BaSrTi2O6 (space group No. 225) was studied in GGA-PBEsol, where its cell volume (40 atoms) equals 488.5 Å³. TiIn (space group No. 11) was studied in r²SCAN, where its cell volume equals 76.48 Å³ and its number of formula units Z equals 2. CdAu3 (space group No. 221) was studied in LAK, where its cell volume (Z = 1) equals 79.06 Å³ and its volume per atom equals 19.76 Å³. Cu2SnSeS2 (space group No. 36) was studied in HSE06+D3, where its cell volume equals 489.6 Å³ and its number of atoms in the cell equals 24. Within r²SCAN, ScZrNi4Al2 (space group P-6m2) is found to have a cell volume of 115.3 Å³ and a number of atoms in the cell of 8. Mg2PtAl (space group P63/mmc) was studied in SevenNet-0 (machine-learned potential), where its cell volume (8 atoms) equals 143.1 Å³ and its volume per atom equals 17.89 Å³. Within GGA-PBEsol, Fr2TlInCl6 (space group No. 225) is found to have a cell volume of 1330 Å³ and a number of formula units Z of 4. Within LDA, Hf3ZrCN3 (space group No. 47) is found to have a cell volume (Z = 1) of 91.78 Å³ and a volume per atom of 11.47 Å³. Co2B (space group No. 139) was studied in r²SCAN, where its cell volume (Z = 2) equals 56.00 Å³. Y3Ni2PtAl3 (space group P-62m) was studied in r²SCAN, where its cell volume equals 168.6 Å³, its number of atoms in the cell equals 9 and its volume per atom equals 18.73 Å³. Within HSEsol, BaTiO3 (space group P-1) is found to have a cell volume (30 atoms) of 516.0 Å³. Within HSE, Mo3Co2Cu3 (space group No. 155) (remark: doubtful: a missing or small moment may come from starting with too little spin, or none) is found to have a cell volume (hexagonal axes, 24 atoms) of 310.5 Å³. Heusler TaRu2Al (space group Fm-3m) was studied in r²SCAN, where its cell volume equals 232.9 Å³, its number of formula units Z equals 4 and its volume per atom equals 14.55 Å³. Within r²SCAN+U, Mg2MnO3 (space group No. 36) is found to have a cell volume (24 atoms) of 295.7 Å³. Within PBE+rVV10L, δ-NbN is found to have a cell volume of 85.71 Å³, a number of atoms in the cell of 8 and a volume per atom of 10.71 Å³. Ba2BiUSe6 (space group No. 14) was studied in r²SCAN+rVV10, where its cell volume (20 atoms) equals 623.2 Å³.